Simulation summary

| Crystal | Space group | Functional | Remark | Energy release (−ΔE) on reactive uptake of O2 [eV per molecule] |
|---|---|---|---|---|
| Sc2GeSe | R-3m | r2SCAN+rVV10 | the crystal is unstable | 10.83 |